Crystal	Space group	Case	Method	ε_static as supplied to AMSET	Effective polar-optical-phonon (POP) energy [meV]
AuAsTe	C2/c	temperature: 600, bands: hse06, carriers: holes, doping: 19	phonons at Γ and the response to a field (r²SCAN+rVV10)	32.5	15
PbLu2Te4	P2/m	temperature: 600, carriers: electrons, doping: 19	phonons at Γ and the response to a field (r²SCAN+rVV10)	26.0	15
Th3P4-type Th₃Sb₄	-	temperature: 600, bands: hse06, carriers: electrons, doping: 19	phonons at Γ and the response to a field (r²SCAN)	36.4	19
Hf₂N₂S	Immm	-	phonons at Γ and the response to a field (r²SCAN)	25.9	67
Sn₂Se₃ (tin sesquiselenide)	Pnma	temperature: 300, bands: hse06, carriers: electrons, doping: 19	phonons at Γ and the response to a field (r²SCAN+rVV10)	21.9	18
Ga₂SrAs₂	P2/m	-	phonons at Γ and the response to a field (r²SCAN)	17.4	24
ordered In₀.₇₅Al₀.₂₅P	I4̄2m	temperature: 900, bands: hse06, carriers: holes, doping: 19	phonons at Γ and the response to a field (r²SCAN+rVV10)	11.6	43
beta-InSe	P63/mmc	-	phonons at Γ and the response to a field (r²SCAN+rVV10)	9.5	26
Rb2CuScCl6	Fm-3m	temperature: 300, bands: hse06, carriers: electrons, doping: 19	phonons at Γ and the response to a field (r²SCAN+U+rVV10)	11.3	23